r2SCAN predicts that LaPt2Ga (space group R-3m) has a lattice parameter a of 4.353 Å, a cell parameter along the c axis of 15.30 Å, a density of 11.88 g cm⁻³ and an average nearest-neighbor distance of 2.735 Å.
a dielectric-dependent hybrid with spin–orbit coupling gives the PbZr0.25Ti0.75O3/Na0.5Ag0.5TaO3 heterojunction grown on PbZr0.25Ti0.75O3(001) a band offset VBM(first layer) − VBM(second layer) of 0.639 eV, a calculated energy gap of the first layer of 2.483 eV and a calculated energy gap of the second layer of 3.546 eV.
r2SCAN+rVV10 gives CuPt-ordered InGaSb2 a solar energy absorption of an opaque layer of 59 %, a luminous transmittance of a 10 nm thick film of 32 %, a width of the energy range where the principal components of Re ε differ in sign of 0.00 eV and an interband ε2 averaged over 800–2500 nm of 3.1.
LDA predicts that Ca5InGa2 (space group Fmmm) has a DOS within ~0.4 eV of EF of 0.838 states/eV per atom.
r2SCAN+U predicts that Ba2FeUO6 (space group Fm-3m) (at 600 K) has a frequency at 50% cumulative lattice thermal conductivity for 100 nm grains of 111 cm^-1 and a frequency at 90% cumulative lattice thermal conductivity for 100 nm grains of 336 cm^-1.
r2SCAN gives Ag2PdRuF8 (space group P-1) an average second-order on-site IFC of Ag atoms of 58 N/m, an average second-order on-site IFC of Pd atoms of 326 N/m, an average second-order on-site IFC of Ru atoms of 660 N/m and an average second-order on-site IFC of F atoms of 126 N/m.
r2SCAN gives Gd3In5O12 (space group Ia-3d) a μ_Gd of 6.91 μ_B.
r2SCAN gives Ti3Ga (space group Pmmn) a Ti–Ti nearest-neighbor distance of 2.69 Å and a first-neighbor distance r(Ti–Ga) of 2.74 Å.